Computed values

InZn2LaMg (I-4m2) was studied in TM (remark: doubtful: the cell isn't fully relaxed), where its volume of the conventional unit cell (10 atoms) equals 218.5 Å³. Within PBE+U, Cu2EuP4 (Fddd) is found to have a cell volume V (Z = 8) of 1025 Å³ and a volume per atom of 18.31 Å³. SnGeSc4Te8 (R3m) was studied in GGA-PBEsol, where its unit-cell volume (hexagonal axes) equals 1343 Å³ and its number of formula units Z equals 3. Within r²SCAN, Au4Mg4Ba3 (I-43m) is found to have a cell volume of 621.7 Å³, a number of formula units Z of 2 and a volume per atom of 28.26 Å³. ordered GeS0.5Se0.5Te (C2/m) was studied in GGA-PBE, where its unit cell volume equals 635.5 Å³, its number of atoms in the cell equals 24 and its volume per atom equals 26.48 Å³. cubic Laves phase Cr2Nb was studied in HSE, where its unit cell volume (24 atoms) equals 324.2 Å³. CuRu5W2 (Amm2) was studied in r2SCAN+rVV10, where its unit cell volume (Z = 2) equals 219.3 Å³. Within SevenNet-l3i5 (machine-learned potential), IrSr4O6 (R-3c) is found to have a unit cell volume (hexagonal axes, 66 atoms) of 1006 Å³. ordered Co2NiAl0.5In2.5 (I4/mmm) was studied in r²SCAN (remark: doubtful: the cells may be in different spin or electronic states, so their differences needn't come from the stated change), where its cell volume V (24 atoms) equals 343.2 Å³. Within HSE, Ca3As2P (P-62m) is found to have a unit cell volume (Z = 2) of 307.7 Å³ and a volume per atom of 25.65 Å³. Ti3Pt3Sn2Si (P3m1) was studied in r²SCAN, where its unit cell volume equals 169.0 Å³ and its number of formula units Z equals 1. Co2Fe2TiY (Imm2) was studied in MACE-MPA-0 (machine-learned potential), where its unit cell volume (Z = 2) equals 172.2 Å³. MoTiS4 (R3m) was studied in rVV10, where its unit cell volume (hexagonal axes) equals 340.5 Å³, its number of atoms in the cell equals 18 and its volume per atom equals 18.92 Å³. Within MACE-MPA-0 (machine-learned potential), TiHf3O8 (Amm2) is found to have a conventional cell volume of 264.5 Å³ and a number of formula units Z of 2. Au2In3P5 (P4/mmm) was studied in MS1, where its volume of the unit cell equals 207.6 Å³, its number of atoms in the cell equals 10 and its volume per atom equals 20.76 Å³. Within SevenNet-0 (machine-learned potential), ZnAuY4 (P4/mmm) is found to have a volume of the unit cell (6 atoms) of 159.6 Å³. Within GGA-PBEsol, Ga3BP4 (Pmm2) is found to have a volume of the unit cell of 141.3 Å³ and a number of atoms in the cell of 8. Within r²SCAN, Co5As2 (P63cm) is found to have a unit-cell volume of 485.9 Å³ and a number of formula units Z of 6. HgCd2F6 (P42/mnm) was studied in r²SCAN, where its cell volume V equals 283.0 Å³, its number of formula units Z equals 2 and its volume per atom equals 15.72 Å³. CuAuCs4As2 (C2/m) was studied in r²SCAN, where its unit cell volume equals 573.6 Å³ and its number of atoms in the cell equals 16. Within PET-MAD-S 1.6 (machine-learned potential), In5P4As (Imm2) is found to have a unit cell volume of 524.9 Å³ and a number of formula units Z of 2. Within r²SCAN, NiAs-type PtBi (P63/mmc) is found to have a cell volume V of 92.04 Å³ and a number of atoms in the cell of 4. GeSnSSe (R3m) was studied in optB88-vdW, where its unit cell volume (hexagonal axes, 12 atoms) equals 307.3 Å³. Within vdW-DF2, SrCrO4 (strontium chromate(VI)) (P21/c) is found to have a volume of the conventional unit cell (Z = 4) of 367.9 Å³. CoFe4Ge (P4/mmm) was studied in GGA-PBEsol, where its cell volume (Z = 1) equals 67.26 Å³. Within r2SCAN+U, Ni2V4O13 (C2/m) is found to have a unit cell volume (38 atoms) of 524.8 Å³. Cs3Sb2I9 (caesium antimony iodide) (P-3m1) was studied in GGA-PBEsol, where its unit cell volume equals 621.3 Å³ and its number of formula units Z equals 1. Within GGA-PBEsol, MgZn4Se5 (I-4m2) is found to have a volume of the conventional unit cell (20 atoms) of 461.5 Å³. Within r2SCAN+D3(BJ), Sn2NbTe4Se2 (C2/m) is found to have a conventional cell volume (Z = 2) of 527.6 Å³. Zr2Ag2Tl3Sn (Fmmm) was studied in GGA-PBEsol, where its unit cell volume equals 671.7 Å³ and its number of formula units Z equals 4. Within r²SCAN, TaRu3B (Pm-3m) is found to have a cell volume V of 66.05 Å³, a number of formula units Z of 1 and a volume per atom of 13.21 Å³. Y2IrRh (Fm-3m) was studied in r²SCAN, where its cell volume equals 318.6 Å³ and its number of atoms in the cell equals 16.